Calculations on Fe₂NiTe₃ (R3̄c) with LDA (remark: doubtful: it includes the strain energy of another functional's geometry) yield an energy of mixing from FeTe and NiTe in the P63/mmc structure of 5.581 meV/atom.